formula	space group	theory	volume of the conventional unit cell [Å³]	number of formula units Z
PbFe2Si	P4/mmm, No. 123	MACE-MPA-0 (machine-learned potential)	63.36	1